{"formula": "Pd4Ho3Ge4", "sg": "Immm", "xc": "r2SCAN", "ħω_max [meV]": 28}